Calculated properties

FeRh4Zn2In (space group P4/mmm); r2SCAN meta-GGA; elastic constant (C11) 321 GPa; elastic constant (C12) 102 GPa; elastic constant (C13) 157 GPa; elastic constant (C33) 268 GPa; elastic constant (C44) 111 GPa; elastic constant (C66) 59.5 GPa
rhombohedral Al1 Cu1 P2 Se6 (space group R3); r2SCAN+rVV10; mean phonon frequency (Cu) 123 cm-1; mean phonon frequency (Al) 248 cm-1; mean phonon frequency (P) 374 cm-1; mean phonon frequency (Se) 145 cm-1
orthorhombic C2 Sb1 Sc4 (space group Cmcm); r2SCAN meta-GGA; log moment slope with log volume 0.35; hydrostatic bulk modulus 111 GPa
cubic Ga1 Mn2 V1 (space group Fm-3m); r2SCAN meta-GGA (remark: without LO-TO splitting); top optical phonon 245 cm⁻¹
monoclinic Au1 Sn1 Y2 (space group P2$_{1}$/m); r2SCAN meta-GGA; resistivity times mean free path along worst axis 38.9 ×10⁻¹⁶ Ω m²
rhombohedral Mg5 S4 Se1 (space group R-3m), temperature: 900, bands: hse06, carriers: electrons, doping: 19; perturbation theory (r2SCAN); electronic permittivity, as AMSET was given it 5.1
SrAt2·2H2O (space group C2/c); r2SCAN meta-GGA; distance to the next valence band 0.39 eV
monoclinic C$_{8}$H$_{6}$O$_{5}$Zn (space group C2/c); r2SCAN+rVV10; highest phonon frequency 3361 cm-1; highest longitudinal phonon frequency at gamma 3360 cm-1